First-principles data

| formula | symmetry | system | functional | remark | result | observed |
|---|---|---|---|---|---|---|
| orthorhombic silver fluoride (AgF₂) | Immm, orthorhombic | - | HSE | - | magnitude of the largest Ag magnetic moment within atomic spheres 0.62 μB | AgF2 (orthorhombic, Pbca): ordered moment 0.66 μB (for Ag, 4.2 K) |
| monoclinic EuBiO₅N | Cm, monoclinic | - | r²SCAN | - | magnitude of m_s(Eu) with SOC 6.45 μB; net spin magnetisation including spin-orbit coupling 6.97 μB per formula unit | - |
| tetragonal OsNpPN | P4/nmm, tetragonal | - | r²SCAN | - | g(E_F) 0.56 per eV per atom | - |
| hexagonal intermetallic Au₂CuSn₃ | P6₃22, hexagonal | (11-20) face, 11.1-Å-thick slab | r²SCAN+D3(BJ) | - | theoretical bandgap 0.00 eV | - |
| monoclinic Sc₂LaF₃At₆ | Cm, monoclinic | - | rVV10 | without LO-TO splitting | ω_max(Γ) 272 cm⁻¹ | - |
| orthorhombic intermetallic SrRhSn₂ | Cmcm, orthorhombic | - | r²SCAN | - | abs. cross section per particle volume (small sphere in water, 400–700 nm) 19 μm²/μm³; abs. cross section per particle volume (small sphere in water, 700–1350 nm) 8.8 μm²/μm³ | - |
| monoclinic magnesium zinc hafnium oxide (Mg₃Zn₃HfO₈) | C2/m, monoclinic | - | r²SCAN+D3(BJ) | - | min. optical phonon freq. at Γ (imag. as negative) 62.48 cm⁻¹; average high-frequency dielectric constant 3.786; long-wavelength refractive index n_∞ averaged over polarisation directions 1.946 | - |
| hexagonal lithium neodymium germanide (LiNdGe) | P-62m, hexagonal | electrons | r²SCAN with spin–orbit coupling | The undoped crystal's own electrons and holes change the coefficient by 10 μV/K or more up to 10¹⁹ per cm³ at 300 K, up to 10²⁰ at 600 K and up to 10²⁰ at 900 K, and the second set's often at heavier doping and lower temperature too. Those values hang on the overlap, and on giving electrons and holes the same relaxation time. r2SCAN can close a real gap. In the DFT code and without spin-orbit coupling, HSE06 gives these bands no gap | 600 K Seebeck coefficient when doped to 1e+18 carriers per cubic centimeter -44 uV/K; 600 K Seebeck coefficient when doped to 1e+19 carriers per cubic centimeter -51 uV/K; 600 K Seebeck coefficient when doped to 1e+20 carriers per cubic centimeter -79 uV/K; 600 K Seebeck coefficient when doped to 1e+21 carriers per cubic centimeter -24 uV/K | - |
| orthorhombic ordered Sr₀.₇₅Ca₀.₂₅O | Cmmm, orthorhombic | - | r²SCAN+rVV10 | - | lattice thermal conductivity along the a axis at 300 K from the Boltzmann transport equation with r2SCAN 8.23 W/m·K; lattice thermal cond. κ_latt ∥ b (T = 300 K, r2SCAN, Boltzmann eq.) 7.38 W/m·K; phonon thermal conductivity along the c axis at 300 K from r2SCAN Boltzmann transport calculations 8.58 W/m·K; thermal-conductivity-weighted median phonon mean free path at 300 K from r2SCAN BTE calculations 70.9 nm; directionally averaged lattice thermal conductivity κ_l at 300 K for a monoisotopic composition (Peierls–Boltzmann equation, r2SCAN) 8.09 W/m·K; 4ph scattering rate Γ_4ph normalised by the total rate for heat-carrying modes at 300 K (BTE with r2SCAN force constants) 8.5 % | - |
| rhombohedral HfSeH₂ | R3m, rhombohedral | (0001)-plane biaxial strain: -0.75% | vdW-DF3-opt1 | - | E(ε) − E(0) 1.405 meV per atom; direction-averaged in-plane stress σ_ip (positive for tension) -2.322 GPa | - |
| monoclinic Y₂H₂SeS₃ | Pm, monoclinic | - | PET-OMat-S+D3(BJ) (machine-learned potential) | - | min. optical phonon freq. at Γ (imag. as negative) 49.88 cm⁻¹ | - |
| monoclinic Hf₄PS₅ | C2/m, monoclinic | - | r²SCAN | - | unscreened free-carrier plasma energy ħω_p 3.27 eV; minimum unscreened plasma energy over polarizations 1.94 eV; lowest plasmon frequency 1.27 eV; transparency bandwidth above the plasmon resonance 0.06 eV; fraction of incident sunlight absorbed by an opaque specimen 58 %; T_lum (film thickness 10 nm) 43 % | - |
| Ac4AlTe3 | Pm-3m | - | r²SCAN+rVV10 | - | aluminum 3p density of states at the Fermi energy per eV per aluminum atom 0.21; actinium 6d density of states at the Fermi energy per eV per actinium atom 0.39; actinium 5f density of states at the Fermi energy per eV per actinium atom 0.059; tellurium 5s density of states at the Fermi energy per eV per tellurium atom 0.002; tellurium 5p density of states at the Fermi energy per eV per tellurium atom 0.031 | - |
| crystalline aluminum on a-HfSiO₄ | - | - | r²SCAN with HSE06 band edges | a learned potential made the glass; doubtful | p-SBH 4.817 eV | - |
| orthorhombic copper gold indium sulfide (CuAuIn₂S₄) | Fmm2, orthorhombic | - | r²SCAN | - | number of electrons in occupied 3d states per Cu atom 9.7; occupied Cu 3d band centre relative to the VBM -1.39 eV; number of electrons in occupied 5d states per Au atom 9.6; occupied Au 5d band centre relative to the VBM -3.27 eV; number of electrons in occupied 5s states per In atom 1.0; occupied In 5s band centre relative to the VBM -6.65 eV | - |
| tetragonal intermetallic Zr₄CoGa | P4/mcc, tetragonal | - | r²SCAN | - | logarithmic volume derivative of the magnetic moment 3.65; bulk modulus (K) 113 GPa | - |
| Tl9GdSe6 | I4/m | - | r²SCAN+rVV10 | - | E_hull 11 meV per atom; E_coh 3.31 eV/atom; crystallographic density D_x 8.95 g cm⁻³; formation energy with SOC -0.638 eV/atom | - |
| orthorhombic strontium indium aluminum sulfide (SrInAlS₄) | Cmcm, orthorhombic | - | r²SCAN+rVV10 | elastically unstable | elastic modulus c11 91.6 GPa; elastic modulus c12 21.4 GPa; elastic modulus c13 27.0 GPa; elastic modulus c22 115 GPa; elastic modulus c23 39.8 GPa; elastic modulus c33 110 GPa | - |
| orthorhombic intermetallic Mg₂IrZn | Cmcm, orthorhombic | - | r²SCAN | - | plasma frequency 4.33 eV; √⟨v_F²⟩ 5.97 ×10⁵ m/s; resistivity–mean free path product (ρλ) 16.6 ×10⁻¹⁶ Ω m²; min. plasma freq. 3.12 eV; highest plasma frequency ω_p in any direction 5.04 eV; figure of merit ρλ along the optimal transport axis 12.5 ×10⁻¹⁶ Ω m² | - |
| PtZn2 | Pnma | - | r²SCAN | - | g(E_F) 0.22 per eV per atom | - |
| chalcopyrite AlCuS₂ | - | H at an interstitial site (Hᵢ) | HSE | - | transition level (+1/-1) above E_v 1.30 eV; transition level (+1/-1) below E_c 1.85 eV | - |
| Ga4AlAs3Sb2 | R3m | - | HISS | - | theoretical min. direct gap 0.791 eV | - |
| ZnCr2Se2S2 | F-43m | - | r²SCAN | - | E_f -0.96 eV/atom | - |
| monoclinic intermetallic Pd₇Pt₃Cu₂ | P2/m, monoclinic | - | r²SCAN | - | minimum Pd–Pd interatomic distance 2.47 angstrom; NN Pd–Cu separation 2.59 angstrom; minimum Pt–Pt interatomic distance 2.69 angstrom | - |